ZnCuSr2 (R3m, #160) by r2SCAN+rVV10 -> bulk modulus 23 GPa
antifluorite dimagnesium stannide (Fm-3m, #225), B-for-Sn substitution (B_Sn), in the growth that favours it most by r2SCAN with HSE06 band edges -> formation energy with Fermi level at valence band top (charge 0) 1.75 eV, formation energy with Fermi level at valence band top (charge -1) 1.77 eV
GaNi4Lu (F-43m, #216) by r²SCAN -> theoretical band gap 0.0 eV
ZrTiS2Se2 (P-3m1, #164), at 6 GPa by r2SCAN+D3(BJ)+SOC -> density of states within about 0.2 eV of the Fermi level 0.154 states/eV per atom
AlB2 (P6/mmm), Ga substituting for B, 1 in 48 by optB88-vdW -> density of states within about 0.4 eV of the Fermi level 0.126 states/eV per atom
Bi3Sr4F17 (P1, #1) by r²SCAN -> volume 14 Å³ per atom
HgPF6Br (P1) by HSE12+SOC -> theoretical smallest direct gap 3.886 eV
Al2C (P63/mmc, #194) by r²SCAN -> volume 13 Å³ per atom
In2Co3Mg (P4/mmm, #123) by r²SCAN -> resistivity times mean free path along worst axis 29.3 ×10⁻¹⁶ Ω m²
IrRhNiW (I-4m2, #119) by r²SCAN -> elastic constant (C11) 434 GPa, elastic constant (C12) 248 GPa, elastic constant (C13) 253 GPa, elastic constant (C33) 477 GPa, elastic constant (C44) 177 GPa, elastic constant (C66) 217 GPa
WC-type niobium(III) nitride (P-6m2, #187), Bi in dilute solid solution by r²SCAN (remark: it replaces Nb; with a chemical potential of -1.63 eV for the replaced atom) -> heat of solution from its element 5.26 eV
LiRb2PO4 (Cmc21, #36) by r²SCAN -> static permittivity 7
TiAl3-type InPd3, -3% biaxial strain in the (001) plane by MS2 -> density of states within about 0.2 eV of the Fermi level 0.563 states/eV per atom, mean Fermi velocity 5.294 10⁵ m/s
IrCa2B10 (Pbam, #55) by r²SCAN -> mean Bader charge (Ca) 1.52 e, mean Bader charge (Ir) -0.56 e, mean Bader charge (B) -0.25 e
V2AmRb3O8 (P-3m1, #164) by HSE06 -> theoretical band gap 3.2 eV
Ga2SiSe (I-42d, #122), Se-on-Si antisite (Se_Si) by DD-RSH-CAM (remark: further charges may be stable) -> transition level above valence band (+2/0) 1.56 eV, transition level below conduction band (+2/0) 0.27 eV
C7H5Br2NO2 (P-1, #2), +2% uniaxial strain along [010], other dimensions held by r2SCAN+D3(BJ) -> theoretical smallest direct gap 2.968 eV
Sr(OH)Br·4H2O (P-1, #2) by r2SCAN+rVV10 -> electron mass within layers 0.44 m_e, electron density of states mass 0.47 m_e, effective density of conduction states at 300 K 8.1e+18 per cm³, distance to the next conduction band 2.06 eV, hole mass 4.6 m_e, hole mass within layers 3.1 m_e
PtNi3 (Pmmn, #59) by r²SCAN -> states at the Fermi level 1.18 per eV per atom
caesium silver bismuth bromide double perovskite, -1.2% biaxial strain in the (001) plane by SCAN -> hole mass (harmonic mean over directions) 0.339 m_e, energy relative to the unstrained cell 1.942 meV/atom, mean in-plane stress, positive in tension -0.667 GPa
Hf3Sc2YN6 (C2/m, #12) by PET-OMAD-S (machine-learned potential) -> volume 12 Å³ per atom
CoYC (P42/mmc, #131) by r²SCAN -> states at the Fermi level per eV per atom of its element (Y 4d) 0.080, states at the Fermi level per eV per atom of its element (Co 3d) 0.51, states at the Fermi level per eV per atom of its element (C 2p) 0.084
Ca2AgSn (Fm-3m) by r²SCAN -> states at Fermi level with spin-orbit coupling 0.50 per eV per atom
AuLaTeS (R-3m, #166) by r2SCAN+rVV10 -> volume 28 Å³ per atom